DFT results

Experiment gives undoped CdSnO3 (ilmenite, R-3) a band gap of 3.07 eV. HISS predicts that Cd-site Hg in ilmenite CdSnO3 (1 in 8) has a computed largest eigenvalue gap in the neighborhood of the Fermi level of 3.669 eV and a computed electronic gap between occupied and empty levels of 3.669 eV.
r²SCAN+U gives hexagonal SrCo6O11 (P63/mmc) a formation enthalpy of -1.37 eV atom⁻¹.
r²SCAN+U gives monoclinic Ca6Co3FeO12 (C2) a shear elastic modulus of 78 GPa and a Young's modulus (Y) of 197 GPa.
DFT-r2SCAN predicts that TlSr(CO3)2 (C2/c) has an ε2^inter(3 eV) of 1.3 and an ε2^inter(5 eV) of 1.0.
DFT-r2SCAN predicts that orthorhombic V12RuSi3 (Pmmm) has a 3d-projected electron count per V site in the occupied bands of 4.0, a V 3d-band center vs. EF (occupied states) of -1.67 eV, a 4d-projected electron count per Ru site in the occupied bands of 7.3, a Ru 4d-band center vs. EF (occupied states) of -3.25 eV, a 3p-projected electron count per Si site in the occupied bands of 3.2 and a Si 3p-band center vs. EF (occupied states) of -3.66 eV.
DFT-PBEsol predicts that tetragonal La2RuPd (P4/mmm) has a lowest zone-center optical phonon frequency (negative if imaginary) of 49.24 1/cm.
HSE06 + spin-orbit coupling gives holes in Bi3AsSe3 (P21/m) a Seebeck coefficient S at T = 900 K and doping concentration 1e+18 cm⁻³ of -47 μV/K, a Seebeck coefficient S at T = 900 K and doping concentration 1e+19 cm⁻³ of -20 μV/K, a Seebeck coefficient S at T = 900 K and doping concentration 1e+20 cm⁻³ of 140 μV/K and a Seebeck coefficient S at T = 900 K and doping concentration 1e+21 cm⁻³ of 108 μV/K.
DFT-r2SCAN predicts that orthorhombic Zr2As2SeS (Imm2) has a single-crystal elastic constant C44 of 56.7 GPa, a single-crystal elastic constant C55 of 80.8 GPa and a single-crystal elastic constant C66 of 55.9 GPa.
r²SCAN+U gives the (01-1) facet of triclinic Mn3Fe4V6O24 (P-1) (terminated by O over half a layer of Mn2O2 and VO2) a local moment on the manganese atoms nearest the surface of 4.04 Bohr magnetons and a local moment on the iron atoms nearest the surface of 3.75 Bohr magnetons.
DFT-HSE06 gives monoclinic AuIrTe4 (P2/m) a computed electronic band gap of 0.00 eV.
DFT-r2SCAN predicts that tetragonal Ca2CuZn4Ga3 (P-4m2) has a N_3d(EF) of Ca in states/(eV·Ca atom) of 0.52, a N_3d(EF) of Cu in states/(eV·Cu atom) of 0.12, a N_3d(EF) of Zn in states/(eV·Zn atom) of 0.015, a N_4s(EF) of Ga in states/(eV·Ga atom) of 0.037 and a N_4p(EF) of Ga in states/(eV·Ga atom) of 0.61.
DFT-r2SCAN gives the Mössbauer hyperfine parameters of 119Sn in triclinic Ag3Au4Sn2 (P-1) a Sn IS vs. CaSnO3 or SnO2 of 2.30 mm/s, a nuclear quadrupole splitting of Sn of -0.28 mm/s, a Sn-site Vzz of 3.31 ×10²¹ V/m² and an electric field gradient asymmetry η at the tin nucleus of 0.22.
DFT-HSE06 predicts that the (11-20) facet of rhombohedral Hf2PSe (R3m) (7.2 Å film) has a computed electronic band gap of 0.00 eV.
DFT-r2SCAN gives SrPdCuSb2 (P4/nmm) a 4d-projected electron count per Pd site in the occupied bands of 9.4, a Pd 4d-band center vs. EF (occupied states) of -3.48 eV, a 3d-projected electron count per Cu site in the occupied bands of 9.8, a Cu 3d-band center vs. EF (occupied states) of -2.98 eV, a 5s-projected electron count per Sb site in the occupied bands of 1.7 and a Sb 5s-band center vs. EF (occupied states) of -9.60 eV.
DFT-HSE06 predicts that trigonal SrRhTeO6 (P-31c) has a computed electronic band gap of 1.80 eV.
DFT-r2SCAN predicts that hexagonal TaRuGa (P-62m) has a volume per atom of 15.4 Å³/atom.